Computed values

[r²SCAN] SrMgZnF6 [P-31c]: gap slope with pressure = 35.0 meV/GPa, calculated gap slope with log volume = -2.56 eV, calculated least direct gap slope with log volume = -2.56 eV, hydrostatic bulk modulus = 73.1 GPa
[PET-OMat-S (machine-learned potential)] lead molybdenum selenide PbMoSe4 [I4_1/a]: lowest optical phonon at the zone centre (negative if imaginary) = 15.71 cm⁻¹
[r2SCAN, with independent particles] hafnium telluride Hf5Te4 [I4/m]: film's extinction coefficient k at 365 nm = 1.74, film's refractive index n at 365 nm = 2.63
[HSE] magnesium molybdenum nitride MgMoN2 [P6_3/mmc], Cl_N defect, 1 in 16: calculated widest gap near the Fermi level = 0.433 eV, calculated gap between filled and empty levels = 0.000 eV
[HSE06+SOC] TlSe-type GaInTe2 [I4/mcm]: undoped conductivity over relaxation time (a, 300 K) = 1.3 ×10¹⁸ per Ω m s, undoped conductivity over relaxation time (a, 600 K) = 4.3 ×10¹⁸ per Ω m s, undoped conductivity over relaxation time (a, 900 K) = 8.1 ×10¹⁸ per Ω m s, undoped conductivity over relaxation time (c, 300 K) = 0.40 ×10¹⁸ per Ω m s, undoped conductivity over relaxation time (c, 600 K) = 1.4 ×10¹⁸ per Ω m s, undoped conductivity over relaxation time (c, 900 K) = 3.4 ×10¹⁸ per Ω m s
[PET-OMat-S+D3(BJ) (machine-learned potential)] scandium iodide [R-3], -1.5% biaxial strain in the (0001) plane: energy relative to the unstrained cell = 2.497 meV/atom, mean in-plane stress, positive in tension = -0.735 GPa
[r2SCAN and r2SCAN+rVV10] Ag2HgI2S [Cmc2_1]: highest polar longitudinal frequency = 355 cm-1
[SevenNet-0 (machine-learned potential)] Al5AsP3Sb [R3m]: lowest optical phonon at the zone centre (negative if imaginary) = 39.39 cm⁻¹
[r2SCAN+D3(BJ)] C2H14F4O5SeZr [P-1] (remark: doubtful: it includes the strain energy of another functional's geometry): formation energy = -1.33 eV/atom
[HSE] sodium manganese osmium oxide Na2MnOsO6 [I4/m]: calculated band gap = 0.00 eV
[a dielectric-dependent hybrid+SOC] junction between β-Ga2O3 and β-(AlxGa1−x)2O3 (x = 0.625) on a (001) β-Al0.5Ga1.5O3 substrate (remark: this method failed a lab check: barrier for holes): hole barrier from the first layer into the second = 0.205 eV
[r²SCAN] K2ZrO3 [Pnma]: gap slope with pressure = 101 meV/GPa, calculated gap slope with log volume = -4.93 eV, calculated least direct gap slope with log volume = -4.93 eV, hydrostatic bulk modulus = 48.7 GPa
[HSE06+SOC] lithium nitrate [R-3c], conduction electrons: Seebeck coefficient at 300 K (doping 1e+18 per cm³) = -716 μV/K, Seebeck coefficient at 300 K (doping 1e+19 per cm³) = -518 μV/K, Seebeck coefficient at 300 K (doping 1e+20 per cm³) = -320 μV/K, Seebeck coefficient at 300 K (doping 1e+21 per cm³) = -131 μV/K
[MACE-MPA-0 (machine-learned potential)] B2CZr [R-3m], on the lattice of UB2C (remark: without LO-TO splitting): highest zone-center phonon frequency = 1268 cm-1
[r²SCAN] TlCuAsO4 [C2/c], at 300 K: frequency below which heat is carried (50%) = 47 cm-1, frequency below which heat is carried (90%) = 303 cm-1
[HSE] rubidium protactinium telluride Rb2Pa2Te5 [Cmce]: calculated band gap = 0.52 eV
[r²SCAN] NdCu4Al8 intermetallic [I4/mmm], (1 1 0) slab, terminated by NdCu2 over 2 Al: work function = 3.14 eV
[r²SCAN] TaPt12Al3 [P4/mmm]: plasma frequency = 2.88 eV, rms Fermi velocity = 3.28 ×10⁵ m/s, resistivity times mean free path = 21.7 ×10⁻¹⁶ Ω m², lowest plasma frequency = 2.54 eV, highest plasma frequency = 3.04 eV, resistivity times mean free path along best axis = 19.3 ×10⁻¹⁶ Ω m²
[r2SCAN+rVV10 shifted to the HSE06 gap] AsAuKS3 [C2/m]: refractive index at long wavelengths = 2.42, electronic permittivity = 5.87, refractive index at 589 nm = 2.67, birefringence at long wavelengths = 0.082, birefringence at 589 nm = 0.207, onset of direct absorption at 1 per μm = 2.32 eV
[r2SCAN+U] CoNiO9P2Zn [Pnma]: formation energy = -1.84 eV/atom
[r²SCAN] CePt4Ge12 [Im-3]: log moment slope with log volume = 0.70, hydrostatic bulk modulus = 117 GPa
[r2SCAN+rVV10] dipotassium ditelluride [P6_3/mmc], (11-20) slab, 13.9 Å film: surface electron affinity = 2.95 eV
[r2SCAN+rVV10] Ag2Al2Bi2Cl8S3 [P-62c]: rms displacement at 298 K (S, c) = 0.155 Å, rms displacement at 298 K (S, perpendicular to c) = 0.133 Å, rms displacement at 298 K (Cl, c) = 0.180 Å, rms displacement at 298 K (Cl, perpendicular to c) = 0.196 Å
[r²SCAN] SrNi3Zn2 intermetallic [P6/mmm]: width of hyperbolic range = 0.00 eV, mean interband ε2 from 800 to 2500 nm = 33
[r2SCAN shifted to the HSE06 gap+SOC] copper iodide [P3m1]: calculated onset above band gap = 0.23 eV, onset of direct absorption at 10 per μm = 3.89 eV, direct absorption at 589 nm = 0.00 per μm, efficiency of an ideal solar cell 0.5 μm thick by direct absorption = 5.7 %
[r²SCAN] lanthanum titanium phosphide La3TiP5 [P6_3/mcm]: unscreened plasma energy of free electrons = 3.33 eV, least unscreened plasma energy over polarisations = 1.85 eV, lowest plasmon = 15.28 eV, sunlight absorbed by an opaque piece = 54 %, daylight through a 10 nm film = 30 %, width of hyperbolic range = 0.03 eV
[r²SCAN] lanthanum iridium germanide LaIrGe3 [I4mm]: formation energy = -0.78 eV/atom
[r²SCAN] Ca2Cu3Zn [Fmmm]: states at the Fermi level = 0.45 per eV per atom
[r²SCAN] vanadium rhodium carbide V3RhC [C2/m]: electrons per atom (filled shells, V 3d) = 3.8, band centre from the Fermi level (filled shells, V 3d) = -2.30 eV, electrons per atom (filled shells, Rh 4d) = 8.2, band centre from the Fermi level (filled shells, Rh 4d) = -3.34 eV, electrons per atom (filled shells, C 2p) = 3.3, band centre from the Fermi level (filled shells, C 2p) = -4.65 eV
[r²SCAN] PmSc(BO3)2 [R-3]: electron mass (in the ab plane) = 1.7 m_e, electron mass (along c) = 1.6 m_e
[HSE] Ca2CdZnSe2S2 [Pmm2], 1 + 1 superlattice: density = 3.494 g/cm³, mean distance to the nearest neighbour = 2.550 Å, lattice constant a = 4.339 Å, lattice constant b = 8.515 Å, lattice constant c = 6.173 Å, mean distance from Se to its 4 nearest neighbours = 2.702 Å
[r2SCAN+rVV10] Fr2NpBr6 [Fm-3m]: distance to the next valence band of its spin = 0.00 eV